We ran DFT (PBEsol) on F5OPb2 (C2/m) and found that its volume of the unit cell (Z = 4) is 497.2 Å³. When Fe3Li2O12Te2 (P1) is calculated with r2SCAN+U, the volume of the unit cell (Z = 1) is 207.1 Å³. When Cu2GaAlO4 (P-6m2) is calculated with vdW-DF-cx, the volume of the unit cell (16 atoms) is 167.9 Å³ and the volume per atom is 10.49 Å³. When Ag2AlGaO4 (P-3m1) is calculated with r2SCAN+rVV10, the volume of the unit cell is 91.12 Å³ and the number of formula units Z is 1. When MgMnPtRh (F-43m) is calculated with DFT (PBEsol), the volume of the unit cell is 227.8 Å³ and the number of atoms in the cell is 16. When Ba6AgO2 (C2/c) is calculated with r2SCAN+rVV10, the volume of the unit cell is 1608 Å³ and the number of atoms in the cell is 36. We ran MACE-MPA-0 (machine-learned potential) on Ba6MgS8Zn (R32) and found that its volume of the unit cell (hexagonal axes) is 1456 Å³, its number of formula units Z is 3 and its volume per atom is 30.34 Å³. We ran DFT (PBEsol) on Mn3O8SbZn2 (R-3m) (remark: not the ground state) and found that its volume of the unit cell (hexagonal axes, 42 atoms) is 481.6 Å³. When Al5Co2Ti (I4/mmm) is calculated with r2SCAN+rVV10, the volume of the unit cell is 215.2 Å³ and the number of formula units Z is 2. We ran DFT (r2SCAN) on Au2PtRb2 (Immm) and found that its volume of the unit cell is 277.0 Å³ and its number of formula units Z is 2. When Bi2O6TiZn (Amm2) is calculated with DFT (PBE), the volume of the unit cell (20 atoms) is 311.0 Å³ and the volume per atom is 15.55 Å³. When CdO3Sn (R3c) is calculated with DFT (r2SCAN), the volume of the unit cell (hexagonal axes, 30 atoms) is 371.7 Å³. When Hf3O8Zr (I-42m) is calculated with DFT (PBEsol), the volume of the unit cell (24 atoms) is 262.7 Å³. We ran DFT (PBEsol) on Ca2GeHg (I4/mmm) and found that its volume of the unit cell (Z = 2) is 196.3 Å³. We ran PET-OMAD-S (machine-learned potential) on CSi4Sn (P1) and found that its volume of the unit cell (Z = 2) is 215.5 Å³. When monoclinic BaBiO3 (C2/m) is calculated with DFT (r2SCAN), the volume of the unit cell is 332.3 Å³ and the number of atoms in the cell is 20. We ran DFT (r2SCAN) on GeRhTi (Pnma) and found that its volume of the unit cell (12 atoms) is 181.0 Å³ and its volume per atom is 15.08 Å³. We ran CHGNet 0.3.0+D3(BJ) (machine-learned potential) on HgSSeZn (P3m1) and found that its volume of the unit cell is 96.83 Å³ and its number of atoms in the cell is 4. When CuO (P3m1) is calculated with DFT (PBEsol), the volume of the unit cell (12 atoms) is 131.9 Å³ and the volume per atom is 10.99 Å³. We ran vdW-DF2 on body-centered cubic Ta and found that its volume of the unit cell is 38.52 Å³, its number of atoms in the cell is 2 and its volume per atom is 19.26 Å³. When RbHg2Br5 (P21/m) is calculated with r2SCAN+rVV10, the volume of the unit cell (Z = 2) is 520.8 Å³ and the volume per atom is 32.55 Å³. We ran DFT (r2SCAN) on Cd4MgSTe4 (R3m) and found that its volume of the unit cell (hexagonal axes) is 985.9 Å³ and its number of formula units Z is 3. When As4OsRu (P2/m) is calculated with OFR2, the volume of the unit cell is 101.0 Å³ and the number of atoms in the cell is 6. When MgAg2Sn (P4/mmm) is calculated with MS1, the volume of the unit cell is 76.12 Å³ and the number of atoms in the cell is 4.